Simulation summary

r²SCAN predicts that Ba3SnTa2O9 (space group P-3m1) has an elastic constant (C11) of 201 GPa, an elastic constant (C12) of 80.5 GPa, an elastic constant (C13) of 83.4 GPa, an elastic constant (C33) of 146 GPa, an elastic constant (C44) of 37.2 GPa and an elastic constant (C14) of -3.8 GPa.